Task: estimate the DFT-r2SCAN result for ZnIr₂B₂ (I4/mmm).
Answer: energy above hull 0.0 meV/atom, cohesive energy 5.97 eV/atom, states at Fermi level 0.13 per eV per atom, unenhanced Sommerfeld coefficient 1.55 mJ/(mol K²), density 14.1 g/cm³ and formation energy with spin-orbit coupling -0.337 eV/atom

Task: estimate the DFT-r2SCAN result for In₃Th (Pm3̄m).
Answer: energy above hull 0.0 meV/atom, cohesive energy 3.74 eV/atom, states at Fermi level 0.57 per eV per atom, unenhanced Sommerfeld coefficient 5.32 mJ/(mol K²), density 9.08 g/cm³ and formation energy with spin-orbit coupling -0.457 eV/atom
As measured, In3Th (Pm-3m) has a density of 9.25 g/cm³ (L12, 298 K, X-ray powder diffraction).

Q: What does r2SCAN+rVV10 give for CsCl-type LaAs?
A: The energy above hull is 382 meV/atom, the cohesive energy is 5.10 eV/atom, the states at Fermi level is 0.26 per eV per atom, the unenhanced Sommerfeld coefficient is 1.24 mJ/(mol K²) and the density is 6.87 g/cm³.
As measured, LaAs (Fm-3m) has a cohesive energy of 1039 kJ/mol (heats of formation).

Q: What does DFT-r2SCAN give for TaNb5Ru4 (C2/m)?
A: The energy above hull is 24 meV/atom, the cohesive energy is 6.82 eV/atom, the states at Fermi level is 0.69 per eV per atom, the unenhanced Sommerfeld coefficient is 16.3 mJ/(mol K²), the density is 10.84 g/cm³ and the formation energy with spin-orbit coupling is -0.293 eV/atom.